DFT results

Formula & Space group & System & Functional & Remark & Result & experiment \\
\hline
monoclinic RbGdSiSe$_4$ & P2$_1$ & - & r2SCAN+rVV10 shifted to the HSE06 gap & - & refractive index at 589 nm (nearly perpendicular to the ab plane) 2.33; refractive index at 589 nm (along b) 2.42; refractive index at 589 nm (at 6° from a) 2.47 & - \\
rhombohedral GdCuO$_3$ & R-3c & - & r2SCAN and HSE06 & - & strongest infrared line 413 cm-1; strongest infrared line's intensity 1778 km/mol; total infrared intensity 4287 km/mol; highest polar longitudinal frequency 664 cm-1 & - \\
triclinic AgZnF$_5$ & P-1 & - & r²SCAN & - & strongest infrared line 491 cm-1; strongest infrared line's intensity 338 km/mol; total infrared intensity 1595 km/mol; highest polar longitudinal frequency 611 cm-1 & - \\
orthorhombic AuAg$_2$(100) surface & Immm & slab thickness = 8.5 Å & r²SCAN & - & surface energy 1.10 J/m² & - \\
La$_5$Si$_3$ contact to Ge(001) & - & - & r²SCAN & - & interface energy -0.73 J/m² & - \\
rhombohedral CaPoO$_3$ & R-3 & - & PBE0 & - & formation energy -1.85 eV per atom & - \\
orthorhombic La$_2$Te$_2$S & Cmc2$_1$ & - & HSE06 with spin–orbit coupling & - & undoped Seebeck coefficient with scattering by density of states (900 K) -878 μV/K & - \\
rhombohedral NiIn$_2$GeO$_6$ & R3 & $\mathrm{Ga_{Ge}}$ center, 1 in every 4 substituted & r²SCAN & - & lattice constant a 5.242 Å; lattice constant c 13.73 Å; mean distance from the doped site to its 6 nearest neighbours 2.006 Å; change in volume per atom -0.333 % & - \\
Zn2Sn2AsP3 & C2 & Ni on Sn's site, in the growth that favours it most & r2SCAN with HSE06 band edges & further charges may be stable & formation energy with Fermi level in mid gap 1.64 eV & - \\
orthorhombic LaYNiRh & Amm2 & - & r²SCAN & - & resistivity times mean free path along worst axis 18.6 ×10⁻¹⁶ Ω m² & - \\
delafossite AgAlO2 & R-3m & -0.75% biaxial strain in the (10-10) plane & r²SCAN & - & lattice constant a 2.882 Å; lattice constant c 18.24 Å; density 6.370 g/cm³; mean distance to the nearest neighbour 1.953 Å; shortest distance from Ag to its first shell of neighbours 2.093 Å; longest distance from Ag to its first shell of neighbours 2.093 Å & unstrained AgAlO2 (R-3m): a = 2.89, c = 18.27 Å \\
tetragonal RuCoSi & P4/nmm & ε$_{biax}$ = +3% in the (001) plane & GGA-PBEsol & - & strain normal to the (001) plane -2.331 % & - \\
CrPaS4 & C2/c & - & r2SCAN shifted to the HSE06 gap & - & refractive index at 589 nm (along c) 2.88; refractive index at 589 nm (perpendicular to the bc plane) 3.28; refractive index at 589 nm (along b) 3.29 & - \\
orthorhombic LiScGe$_2$O$_6$ & Pbca & - & r²SCAN & - & magnetic moment 0.00 μB per atom & - \\
monoclinic La$_4$AlSbSe$_2$ & P2/m & - & r²SCAN & - & volume 31.5 Å³ per atom & - \\
LaSc2MgAu4 & R-3m & - & r²SCAN & - & states at Fermi level with spin-orbit coupling 0.56 per eV per atom & - \\
orthorhombic MnFeCoGa & Pmmm & - & r²SCAN & - & volume 12.4 Å³ per atom & - \\
monoclinic Ag$_2$TeO$_3$ (silver tellurite) & P2$_1$/c & - & r²SCAN & - & highest phonon frequency 710 cm-1; mean phonon frequency 233 cm-1; Debye temperature of the mean phonon frequency 448 K; widest phonon gap 219 cm-1; zero point energy 43.4 meV/atom; isochoric specific heat at 298 K 0.329 J/(g K) & - \\
Sr4PtO6 & R-3c & - & Boltzmann equation in the hybrid HSE06 & - & share of the lattice thermal conductivity that is tunnelling between modes at 300 K by the Boltzmann equation in HSE06 11.10 %; ratio of the best direction's lattice thermal conductivity to the worst's at 300 K by the Boltzmann equation in HSE06 1.15; lattice thermal conductivity in its worst direction at 300 K by the Boltzmann equation in HSE06 3.13 W/(m K); mean width of the phonons, as a share of their frequency, at 300 K by the Boltzmann equation in HSE06 2.01 %; mean lattice thermal conductivity in HSE06 at 300 K 3.29 W/(m K) & - \\
orthorhombic Ir$_4$Co$_3$Ru$_2$ & Imm2 & - & PET-OMat-S (machine-learned potential) & - & bulk modulus 226 GPa & - \\
monoclinic Zn$_2$(O$_2$)(SeO$_4$)$_2$ & P2$_1$/c & - & HSE06 & - & sizes of the largest moments within atomic spheres (O) 0.56 μB & - \\
monoclinic LaRhC$_2$ & Cc & - & r²SCAN & - & absorption of a small sphere in water (400 to 700 nm) 11 μm²/μm³; absorption of a small sphere in water (700 to 1350 nm) 2.3 μm²/μm³ & - \\
rhombohedral SrCuZn$_2$ & R3m & - & r²SCAN & - & interband ε2 (3 eV) 3.3; interband ε2 (5 eV) 4.6 & - \\
tetragonal CaCu$_2$GeSi & I4mm & - & r²SCAN & - & electrons per atom (filled shells, Si 3p) 3.5; band centre from the Fermi level (filled shells, Si 3p) -3.17 eV & - \\